Calculated properties

Task: estimate the DFT-LDA result for silicon diselenide (P21/c).
Answer: volume of the unit cell (Z = 8) 609.7 Å³

Task: estimate the SevenNet-0 (machine-learned potential) result for thallium lead iodide (Pm-3m).
Answer: unit-cell volume (Z = 1) 251.2 Å³

Task: estimate the r²SCAN result for MoNi6Si (Fm-3m).
Answer: unit-cell volume 354.9 Å³ and number of atoms in the cell 32

Task: estimate the r²SCAN result for Ba2Sr3InAl5 (P-6m2).
Answer: volume of the conventional unit cell 341.2 Å³ and number of formula units Z 1